First-principles data

| crystal | functional | result |
|---|---|---|
| I4/mcm TlInSe2(100) on Amm2 La4O4Se3(100) | r2SCAN+rVV10 with HSE06 band edges | valence band offset of TlInSe₂ with respect to La₄O₄Se₃ -0.05 eV |
| TiO₂(110) (P4₂/mnm)/zircon-type ZrSiO₄(100) | r2SCAN+rVV10 with HSE06 band edges | valence band offset of TiO₂ with respect to ZrSiO₄ 1.35 eV; conduction band offset of TiO₂ with respect to ZrSiO₄ -1.76 eV |